Calculated properties

With r2SCAN+U, we obtain for rhombohedral CoF6Sr (R-3m) a formation energy of -2.76 eV per atom. Calculations on tetragonal La4Pt4Sr (I4/m) with DFT-r2SCAN yield a states at the Fermi level of 0.65 per eV per atom. With DFT-PBEsol, we obtain for tetragonal CdTe2Zn (P-4m2) (remark: without LO-TO splitting) a highest zone-center phonon of 182 cm⁻¹. Calculations on cubic Ni5Ta (F-43m) ([111] axis strained by +2.4%, remaining dimensions unchanged) with DFT-PBEsol yield a lowest optical phonon at the zone centre (negative if imaginary) of 91.78 cm⁻¹. Calculations on tetragonal Fr4O10Pa3 (I4/mmm) with DFT-r2SCAN yield a colour CIELAB (L*) of 37, a colour CIELAB (a*) of 1, a colour CIELAB (b*) of -5 and a colour CIELAB (C*) of 5. Calculations on triclinic CuKO9P3 (P1) with r2SCAN shifted to the HSE06 gap yield a refractive index at long wavelengths of 1.50, an electronic permittivity of 2.25, a refractive index at 589 nm of 1.51, a birefringence at long wavelengths of 0.041, a birefringence at 589 nm of 0.045 and a Abbe number of 74. Calculations on the P4/mmm FePt(001)/Pnma Ba3GeO(010) interface with r2SCAN+rVV10 (remark: this method failed a lab check: work of separation) yield a work of separation of 1.39 J/m². Calculations on La6As2PSb3 (C2/m) with optB88-vdW yield a volume of 32.2 Å³ per atom. With DFT-r2SCAN, we obtain for monoclinic AsAuGe (C2) (at a temperature of 300 K) a frequency below which heat is carried (50%) of 41 cm-1 and a frequency below which heat is carried (90%) of 81 cm-1. With DFT-r2SCAN, we obtain for MgInGaSn (F-43m) an electrons per atom (filled shells, Ga 4p) of 1.9, a band centre from the Fermi level (filled shells, Ga 4p) of -4.17 eV, an electrons per atom (filled shells, Sn 5s) of 1.6, a band centre from the Fermi level (filled shells, Sn 5s) of -6.70 eV, an electrons per atom (filled shells, Sn 5p) of 2.7 and a band centre from the Fermi level (filled shells, Sn 5p) of -3.08 eV. With DFT-HSE06, we obtain for cubic Cd4Na3S8Sb (P-43m) a calculated band gap of 1.57 eV. Calculations on the Fm-3m Rh(111)/P-3m1 CaZn2As2(0001) interface with r2SCAN+rVV10 (remark: this method failed a lab check: work of separation) yield a work of separation of 2.29 J/m². Calculations on electron carriers in monoclinic Ag2Ba3Te4 (C2/m) with r2SCAN + SOC yield a highest power factor over relaxation time (300 K) of 5.4 ×10¹⁰ W/(m K² s), a highest power factor over relaxation time (600 K) of 13 ×10¹⁰ W/(m K² s) and a highest power factor over relaxation time (900 K) of 21 ×10¹⁰ W/(m K² s). With rev-vdW-DF2, we obtain for triclinic S2Se2SnTi (P-1) (at the lattice parameters of SnSiS2Se2) a density of states within about 0.2 eV of the Fermi level of 0.329 states/eV per atom. Calculations on cubic Fe4NbZn (F-43m) with r2SCAN + SOC yield an orbital moments (spins along a, Nb) of -0.027 μB and an orbital moments (spins along a, Fe) of 0.043 μB. Calculations on the Fm-3m Au(110)/C2/m HgCdO2(11-1) interface with r2SCAN+rVV10 with HSE06 band edges (remark: this method failed a lab check: a barrier's change between two metals on one substrate) yield an electron barrier of 0.192 eV and a hole barrier of 1.66 eV. Calculations on Mg3MnN4 (Pmn21) with DFT-r2SCAN yield a site moments (Mn) of 0.95 μB. Calculations on P on Si's site in CaSiN2 (Pbca) (site 8c at 0.23 0.52 0.81) with r2SCAN with HSE06 band edges (remark: further charges may be stable) yield a transition level above valence band (+1/-1) of 4.04 eV and a transition level below conduction band (+1/-1) of 0.71 eV. Calculations on tetragonal Cu4Sc (I4/m) with DFT-r2SCAN yield an interband ε2 (3 eV) of 12 and an interband ε2 (5 eV) of 8.5. With r2SCAN+U, scaled to measurement, we obtain for hexagonal As3O12SbSr2 (P6_3/mcm) (remark: relaxed in a mixed state, so perhaps too high) an energy of Mn²⁺'s emission from r2SCAN+U of 2.48 eV. With r2SCAN+rVV10, we obtain for La4AsS3 (I4/mmm) a mean Bader charge (La) of 1.60 e, a mean Bader charge (As) of -1.81 e and a mean Bader charge (S) of -1.54 e. Calculations on a-Sn0.56In0.24Si0.12W0.08O1.96 with r2SCAN+rVV10 (remark: a learned potential made the glass) yield a harmonic heat capacity (100 K) of 0.162 J/(g K), a harmonic heat capacity (150 K) of 0.239 J/(g K), a harmonic heat capacity (200 K) of 0.298 J/(g K), a harmonic heat capacity (250 K) of 0.344 J/(g K), a harmonic heat capacity (300 K) of 0.378 J/(g K) and a harmonic heat capacity (400 K) of 0.424 J/(g K). Calculations on inverse perovskite InLa3N with AM05 yield a lowest optical phonon at the zone centre (negative if imaginary) of 82.13 cm⁻¹. With DFT-r2SCAN, we obtain for SrAg2GeSe2S2 (C2) an energy above hull of 8 meV/atom, a cohesive energy of 3.63 eV/atom and a density of 5.13 g/cm³.